Computed values

| Compound | Symmetry | System | experiment | Method | Remark | Result |
|---|---|---|---|---|---|---|
| Ir2P on Si(111) | - | - | - | r2SCAN with HSE06 band edges | this method failed its lab check | Schottky barrier height for electrons 0.66 eV; Schottky barrier height for holes 0.46 eV |
| Mo₂S₂SeTe | No. 8 | +2% biaxial strain in (100), no Poisson relaxation | - | HSE06+D3(BJ) | - | calculated minimum direct energy gap 1.622 eV; energy difference ΔE with respect to the unstrained lattice 12.36 meV atom⁻¹; average in-plane normal stress (+ tensile, − compressive) 5.103 GPa |
| Ba₃Sc₂H₂O₅ | No. 139 | - | - | DFT (r2SCAN) | - | modulus of the hydrogen nuclear quadrupole coupling e²Qq/h 0.0057 MHz; highest nuclear quadrupole resonance frequency of hydrogen 0.0043 MHz |
| In₂S₃ (indium sulphide) | No. 44 | - | In2S3 (β, I41/amd): static permittivity = 13.5 (300 K, n-type) | r2SCAN and r2SCAN+rVV10 | - | εs 11.8 |
| RhSiTe | No. 14 | - | - | r2SCAN + spin-orbit coupling | The undoped crystal's own electrons and holes change the coefficient by 10 μV/K or more up to 10¹⁸ per cm³ at 600 K and up to 10¹⁹ at 900 K, and the second set's often at heavier doping and lower temperature too. Those values hang on the gap, and on giving electrons and holes the same relaxation time. r2SCAN usually makes a gap too narrow. HSE06 gives these bands a gap of 0.95 eV | undoped σ/τ along the least conducting axis at 300 K 7.8e-06 ×10¹⁸ per Ω m s; undoped σ/τ along the least conducting axis at 600 K 0.012 ×10¹⁸ per Ω m s; undoped σ/τ along the least conducting axis at 900 K 0.22 ×10¹⁸ per Ω m s |
| SnICl | No. 62 | - | - | r2SCAN+rVV10 and r2SCAN | - | electron polaron coupling constant α 3.21; electron polaron binding energy 57 meV; mean polar LO phonon energy 17 meV |
| Pd₆AuAl₂ | No. 69 | - | - | DFT (r2SCAN) | - | real part ε1 of the complex permittivity for 633 nm light -7.7; ε″(633 nm) 15 |
| V5Mn4Ru | P4/mmm | - | - | DFT (r2SCAN) | - | net magnetization 0.04 μ_B/atom |
| VC (vanadium monocarbide) | No. 63 | same cell size and shape as VB | - | DFT-PBEsol | without LO-TO splitting | top zone-centre optical mode 508 cm-1 |
| SrAuZn2Ga | Imm2 | - | - | DFT (r2SCAN) | - | atomic volume 20.8 Å³/atom |
| matlockite-type strontium fluoride chloride | No. 129 | at a temperature of 300 K | - | DFT (r2SCAN) | - | lattice thermal conductivity along the a axis 3.9 W/m-K; κ_lat (b axis) 3.9 W/m-K; c-axis lattice thermal conductivity 2.1 W/m-K |
| Hf₂Rh₅Ir | No. 55 | - | - | DFT (r2SCAN) | - | electronic density of states at the Fermi level N(EF) 0.78 per eV per atom |
| Al₄BiSb₃ | No. 121 | H interstitial defect | - | the study of a defect in HSE06 (with r2SCAN+rVV10's lattice and size correction) | - | HSE06 donor ionization energy 0.99 eV; EA − E_VBM of the defect (HSE06) 0.53 eV; min(ET − EV, EC − ET) for the deepest defect level in HSE06 0.53 eV; HSE06 defect formation energy of interstitial hydrogen in the +1 charge state (Fermi level at the VBM, H₂ gas reservoir) 1.28 eV |
| Sc₃RhNi₂ | No. 123 | (110) slab, t_film = 8.9 Å | - | DFT (LDA) | doubtful: it includes the strain energy of another functional's geometry | γ_surf 1.78 J/m^2 |
| LiCu₂TaS₄ | No. 111 | - | - | hybrid DFT (HSE06) | - | formation energy per atom -0.94 eV/atom |
| Ca₃PdGe₃ | No. 63 | - | - | DFT (r2SCAN) | - | average interband dielectric loss factor ε″ over the 800–2500 nm band 21 |
| Cu₂P₈Se₃Br₂ | No. 57 | - | - | r2SCAN+rVV10 | - | E above hull 0.0 meV atom⁻¹; E_coh 3.38 eV/atom; mass density 3.55 g/cm^3 |
| ZrTi₂Co | No. 63 | - | - | anisotropic Eliashberg theory in r2SCAN | - | anisotropic Migdal–Eliashberg critical temperature Tc calculated with r²SCAN 11.0 K |
| YCoAl₂ | No. 63 | same cell size and shape as YCoIn₂ | - | hybrid DFT (HSE06) | - | calculated E_gap 0.00 eV |
| KZnAs | No. 129 | - | - | r2SCAN+rVV10 | - | net magnetization 0.00 μ_B/atom |
| YAlSi | No. 63 | - | - | DFT (r2SCAN) | - | CIE L* 77; redness (a*) 1; CIELAB yellow-blue coordinate b* -2; CIE 1976 a,b chroma 2 |
| A15 Zr₃Au | - | - | - | DFT (r2SCAN) | - | phonon contribution to the Helmholtz free energy (T = 50 K) 23 meV atom⁻¹; phonon contribution to the Helmholtz free energy (T = 100 K) 18 meV atom⁻¹; phonon contribution to the Helmholtz free energy (T = 200 K) -5 meV atom⁻¹; phonon contribution to the Helmholtz free energy (T = 298 K) -40 meV atom⁻¹; phonon contribution to the Helmholtz free energy (T = 600 K) -192 meV atom⁻¹; phonon contribution to the Helmholtz free energy (T = 1000 K) -453 meV atom⁻¹ |
| Bi₂(SeO₃)₂(SeO₄) | No. 15 | - | - | r2SCAN+rVV10 | - | shear modulus μ 24 GPa; elastic modulus (E) 62 GPa |
| TlSbF₆ (thallium(I) hexafluoroantimonate) | No. 148 | same cell size and shape as TlUF₆ | - | HSE06+BSE | - | binding energy of the first direct exciton 2.223 eV; lowest bright exciton energy 3.990 eV; index of refraction at 589 nm (excitons included) 1.708 |